First-principles data

crystal & symmetry & functional & result \\
\hline
hexagonal Gd2 In1 & P63/mmc, hexagonal & DFT (r2SCAN) & unit cell volume 173.2 Å³; number of formula units Z 2 \\
half-Heusler LaPtBi & F-43m & DFT (r2SCAN) & unit cell volume (Z = 4) 334.0 Å³; volume per atom 27.83 Å³ \\
cubic Cd1 Pd1 & Pm-3m, cubic & MS1 & unit cell volume (Z = 1) 33.79 Å³ \\
tetragonal Ge1 In1 Mg2 Sr1 & I4mm, tetragonal & PET-OMat-S (machine-learned potential) & unit cell volume 261.1 Å³; number of atoms in the cell 10 \\
orthorhombic Mg5 O6 Zn1 & Cmmm, orthorhombic & DFT (r2SCAN) & unit cell volume (Z = 2) 223.9 Å³ \\
trigonal As1 Ca1 Mo1 O6 & P312, trigonal & PET-OMat-S (machine-learned potential) & unit cell volume 115.7 Å³; number of formula units Z 1 \\
orthorhombic Nb3 Ni1 Si2 & Cmcm, orthorhombic & DFT (r2SCAN) & unit cell volume 362.2 Å³; number of atoms in the cell 24; volume per atom 15.09 Å³ \\
MnFe3 & Pm-3m & r2SCAN+rVV10 & unit cell volume 50.60 Å³; number of formula units Z 1 \\
hexagonal Bi1 Li3 & P63/mmc, hexagonal & PET-OMat-S (machine-learned potential) & unit cell volume 169.9 Å³; number of atoms in the cell 8; volume per atom 21.23 Å³ \\
trigonal Al1 As2 Ga1 & P3m1, trigonal & PBEsol+D3(BJ) & unit cell volume 89.46 Å³; number of atoms in the cell 4 \\
CaC2-II & - & DFT (r2SCAN) & unit cell volume (Z = 4) 192.8 Å³ \\
orthorhombic C4 Hf2 V1 W1 & Pmmm, orthorhombic & DFT (PBEsol) & unit cell volume 86.62 Å³; number of atoms in the cell 8; volume per atom 10.83 Å³ \\
hexagonal Hf1 S2 Zr1 & P63/mmc, hexagonal & DFT (r2SCAN) & unit cell volume 141.5 Å³; number of atoms in the cell 8; volume per atom 17.69 Å³ \\
orthorhombic Al4 Ca1 Pt2 & Pnma, orthorhombic & DFT (r2SCAN) & unit cell volume (Z = 4) 489.4 Å³ \\
Hf2Ti & P63/mmc & DFT (r2SCAN) & unit cell volume (Z = 4) 246.2 Å³; volume per atom 20.52 Å³ \\
cubic Ge12 K1 Pt4 & Im-3, cubic & DFT (r2SCAN) & unit cell volume (Z = 2) 657.6 Å³ \\